{"compound": "Mg1 S4 Sb2", "space_group": "C2/m", "method": "r²SCAN+rVV10", "dω_max/dP [cm-1/GPa]": -4.3, "−d ln ω_max/d ln V": -0.31, "minimum of −∂ln ωi/∂ln V over modes with ωi ≥ 50 cm-1": -0.38, "bulk modulus of elasticity [GPa]": 24}